Computed values

[r2SCAN+rVV10] KTb2I7 (C2/m) (remark: 4f moments left out): total spin moment per formula unit = 0.00 μB